DFT results

PET-OMat-S (machine-learned potential) gives Al3P2As (space group Imm2) a volume of the conventional unit cell (12 atoms) of 260.5 Å³. r2SCAN+rVV10 gives β-BiI (space group C2/m) a volume of the conventional unit cell (16 atoms) of 641.9 Å³. PET-OMat-S (machine-learned potential) gives Al2NiCo (space group Pmn21, orthorhombic) a volume of the conventional unit cell of 102.6 Å³ and a number of atoms in the cell of 8. PBEsol gives Ag2SbTe (space group P-6m2) a volume of the conventional unit cell (4 atoms) of 94.10 Å³.